Calculated properties

crystal; space group; theory; result
GeSiO3; R-3; LC-ωPBE+SOC; "cell volume (hexagonal axes) 391.0 Å³; number of atoms in the cell 30; volume per atom 13.03 Å³"
Au3Ba2; R-3m; r2SCAN+SOC; "unit cell volume (hexagonal axes) 477.4 Å³; number of formula units Z 3"
AlAgPtSc; F-43m; PBEsol; "unit cell volume 262.1 Å³; number of atoms in the cell 16"
Sc2Mn2Lu2Tl3NaS10; P3m1; r2SCAN; "volume of the conventional unit cell 459.0 Å³; number of formula units Z 1"
Ru2HfSi; Fm-3m; PET-OMAD-S (machine-learned potential); cell volume V (Z = 4) 229.2 Å³
Cr2Rh2N; R-3m; r2SCAN+rVV10; "volume of the unit cell (hexagonal axes) 170.7 Å³; number of formula units Z 3"
ZrPoTe2Cl6; P2; HSE06+D3; "unit cell volume 292.2 Å³; number of atoms in the cell 10"
MgZnGa4O8; F-43m; PW91; "conventional cell volume 610.3 Å³; number of formula units Z 4"
ordered AlAs0.25P0.75; P-43m; rev-vdW-DF2; "conventional cell volume 171.4 Å³; number of atoms in the cell 8"
SbTeI; C2/m; LAK; volume of the unit cell (12 atoms) 480.8 Å³
Mg2CdO3; P3m1; PBE; unit-cell volume (6 atoms) 82.25 Å³
AlRbTe2; I4/mcm; r2SCAN+rVV10; "volume of the conventional unit cell 539.0 Å³; number of atoms in the cell 16; volume per atom 33.69 Å³"
CrAlMo4N6; R3; MS2; conventional cell volume (hexagonal axes, Z = 3) 340.1 Å³
chalcopyrite ZnGeAs2; -; r2SCAN+rVV10; "cell volume V (16 atoms) 356.2 Å³; volume per atom 22.26 Å³"
HfSi6C7; Imm2; PET-OMat-S (machine-learned potential); "cell volume 313.6 Å³; number of atoms in the cell 28; volume per atom 11.20 Å³"
LaRuGa; P4/nmm; PBEsol; "unit cell volume 132.5 Å³; number of formula units Z 2"
MoSiSb; I4mm; PBEsol; unit cell volume (6 atoms) 100.5 Å³
ZnMn4O8; R-3m; WC; unit-cell volume (hexagonal axes, 39 atoms) 414.6 Å³
Fe2LiRbI8; P-3; r2SCAN+U+rVV10; unit cell volume (12 atoms) 459.2 Å³
Mn8Ge; I4/mmm; HSEsol; unit cell volume (Z = 2) 186.8 Å³
alpha′-CoFe; -; MEAM (force field); cell volume (2 atoms) 23.36 Å³
PbSnF4; C2221; PBEsol; unit cell volume (Z = 4) 421.1 Å³
NbHfZnC; P2/m; PBEsol; "unit-cell volume 119.0 Å³; number of formula units Z 2"
La2Co2GeSi; P4mm; r2SCAN; "unit cell volume 122.8 Å³; number of formula units Z 1"